Simulation summary

crystal  space group  functional  result
Al₃Co₄Fe  Im3̄m, cubic  PET-OMat-S (machine-learned potential)  unit cell volume (16 atoms) 184.8 Å³; volume per atom 11.55 Å³
B₄Hf₃Ti  Pmm2, orthorhombic  optB86b-vdW  cell volume V 98.44 Å³; number of atoms in the cell 8
Ca2PF  R-3m  r²SCAN  volume of the unit cell (hexagonal axes, Z = 3) 250.6 Å³
CdTe₂Zn  P4̄m2, tetragonal  r2SCAN+D3(BJ)-ATM  unit cell volume 125.3 Å³; number of formula units Z 1
BaK₂Se₄Ti  Fddd, orthorhombic  PBE  cell volume V (64 atoms) 2177 Å³
Li₆S₂Te  I4/mmm, tetragonal  HSE06  volume of the unit cell (18 atoms) 315.4 Å³; volume per atom 17.52 Å³
Fe3CoNi2  C2/m  PBEsol  unit cell volume 129.2 Å³; number of atoms in the cell 12
GeH3Br  Cmc21  rev-vdW-DF2  cell volume V 349.4 Å³; number of formula units Z 4
stannite CZTSe  -  B3LYP  volume of the unit cell 395.4 Å³; number of formula units Z 2
As₂Se₂Te  R3̄m, rhombohedral  vdW-DF-cx  unit cell volume (hexagonal axes) 358.6 Å³; number of formula units Z 3
Be₃Se₄Zn  P4̄3m, cubic  r2SCANh  cell volume V (8 atoms) 147.8 Å³
Ag₂CdGeO₄  Pbcn, orthorhombic  r²SCAN  conventional cell volume (32 atoms) 424.0 Å³; volume per atom 13.25 Å³